Simulation summary

crystal	symmetry	system	method	remark	average Fermi velocity [10⁵ m/s]
RuMoV2	Fm-3m, No. 225	at the lattice parameters of Nb2MoRu	DFT (LDA)	doubtful	2.436